Simulation summary

Within HSE06, AgNaGeF₆ (P2₁/c) is found to have a magnetic moment of 0.00 μ_B/atom.

MnHfF6 (Fm-3m) (spins up-up-down-down) was studied in PBEsol, where its magnetic moment equals 0.00 μ_B/atom.

Mn₃Na₂SiO₆ (P31m) was studied in HSE06, where its magnetic moment equals 0.00 μ_B/atom.

Fe₂Ca₃O₅Br₂ (I4/mmm) was studied in r²SCAN+U+rVV10, where its magnetic moment equals 0.00 μ_B/atom.

NaPuCO5 (P63/mmc) (+3.6% biaxial strain in the (11-20) plane) was studied in LDA+U, where its magnetic moment equals 0.38 μ_B/atom.

Within HSE06, MgBe2S3 (I-4m2) is found to have a magnetic moment of 0.00 μ_B/atom.

the Mn₂Ca₂P₂N(010) surface (C2/m) (7.4 Å thick) was studied in PBEsol, where its magnetic moment equals 0.24 μ_B/atom.

VReFe4 (F-43m) (+2% biaxial strain in the (001) plane, other dimensions held) was studied in r2SCAN (remark: doubtful), where its magnetic moment equals 1.66 μ_B/atom.

Within r²SCAN+D4, hexagonal vanadium disilicide is found to have a magnetic moment of 0.06 μ_B/atom.

Within r²SCAN+rVV10, Ir₃RuLa₂ (P3̄m1) (remark: the magnetic order is undecided) is found to have a magnetic moment of 0.00 μ_B/atom.

Within TM, BaNi4O7 (P63/m) is found to have a magnetic moment of 0.33 μ_B/atom.

Sr8La4Cu3O6N6 (Immm) was studied in r2SCAN, where its magnetic moment equals 0.00 μ_B/atom.

Within r2SCAN, Zr6FeCo (Amm2) is found to have a magnetic moment of 0.00 μ_B/atom.

Ba₅Sb (C2/m) was studied in r2SCAN, where its magnetic moment equals 0.05 μ_B/atom.

Cs2KNpF6 (R-3m) was studied in r²SCAN+U, where its magnetic moment equals 0.40 μ_B/atom.

Within r2SCAN, Fe₃B₄ (Immm) is found to have a magnetic moment of 0.00 μ_B/atom.

Within r²SCAN+rVV10, In17NbSe27 (P1) is found to have a magnetic moment of 0.00 μ_B/atom.

Within r2SCAN, OsNaK₃O₆ (R3̄c) is found to have a magnetic moment of 0.00 μ_B/atom.

TlGaFe₆ (P4/mmm) ((001) in-plane biaxial strain of +1.5%) was studied in PBEsol, where its magnetic moment equals 1.75 μ_B/atom.

Within r²SCAN+U, PuTl₂RbI₆ (R3) is found to have a magnetic moment of 0.50 μ_B/atom.

The (110) surface plane of cesium hexachlororuthenate (Cs₂RuCl₆) (Fm3̄m) (10.7 Å thick) was studied in HSE06, where its magnetic moment equals 0.22 μ_B/atom.

Within r2SCAN, WN (P63/mmc) is found to have a magnetic moment of 0.00 μ_B/atom.

Within MS-B86bl, Ce2MnCuSi4 (Amm2) is found to have a magnetic moment of 0.27 μ_B/atom.

PtLaBa₂ (Amm2) was studied in r²SCAN+rVV10, where its magnetic moment equals 0.04 μ_B/atom.